In experiments on LiF (Fm-3m), the band gap is 14.2 eV. In experiments on LiF (halite type, Fm-3m), the density is 2.638 g/cm³ (X-ray density). At the HSE06 level, lithium fluoride (Pm3̄n) shows a calculated minimum direct band gap of 8.79 eV and a ρ_calc of 1.76 g/cm³.
At the r2SCAN level, Sn₄As₃ (R3̄m) shows a heat of formation of -0.1 eV/atom.